compound & space group & system & functional & remark & ΔE_sub [eV] \\
\hline
BaSrRhGe & R3m & Mg_Sr center, site fraction 1/7 & SG4 & - & 0.70 \\
La₂PoH₄ & R-3m & Bi_Po center, site fraction 1/4 & BEEF-vdW & doubtful: it includes the strain energy of another functional's geometry & 1.55 \\
NbRhCo₂ & P4/mmm & Cu_Rh center, site fraction 1/8 & SevenNet-0 (machine-learned potential) & - & 0.88 \\
Y5Ge2O12 & C2/m & Se substituting for O (site 3 of 4), 1 in 24 & SevenNet-l3i5 (machine-learned potential) & - & 2.63 \\
SrZrPdTe₃ & P2₁/m & Fe_Pd center, site fraction 1/4 & r2SCAN & - & 1.17 \\
MoSi2-type Au₂Al & - & Ge_Al center, site fraction 1/16 & MS-B86bl & doubtful: it includes the strain energy of another functional's geometry & 1.51 \\
Ca₃Pt₄Zn₇ & P-1 & La_Ca center (18-fold site), site fraction 1/6 & HSE06 & - & -0.87 \\
MgNi2Cu3 & C2/m & Pt substituting for Cu, 1 in 18 & r2SCAN & doubtful: it includes the strain energy of another functional's geometry & -1.00 \\